Mn2(HPO3)F2 [Pnma]; r2SCAN+U; 3d-projected electron count per Mn site in the occupied bands 5.1; barycentre of the filled part of the Mn 3d band referenced to the valence band edge Ev -1.86 eV; 1s-projected electron count per H site in the occupied bands 1.0; barycentre of the filled part of the H 1s band referenced to the valence band edge Ev -5.05 eV; 3p-projected electron count per P site in the occupied bands 1.5; barycentre of the filled part of the P 3p band referenced to the valence band edge Ev -6.36 eV
La₂Cu₂AlInGa₄ [Pmm2], -0.75% biaxial strain in the (100) plane; r2SCAN; first-shell Ga bond distance (max.) 3.041 Å; lattice strain Δd/d0 of the (100) planes 0.458 %
PdPt₂Al₆ [P-3m1]; r2SCAN; minimum plasma energy over polarizations 7.15 eV; intermediate-to-maximum principal plasma frequency ratio 1; solar absorptivity of a planar surface 17 %; visible light transmittance of a film 10 nm thick 55 %; plasmonic FOM (−Re ε/Im ε) at 532 nm 3.41; reflectivity R(λ = 532 nm) 84 %
ordered Hf₁.₅Zr₀.₅Rh [P4/mmm], on the lattice of Hf3TaRh2; PBEsol; mean distance to the closest neighbouring atom 2.805 Å; ⟨dNN⟩ (Zr site, 14-fold coordination) 3.138 Å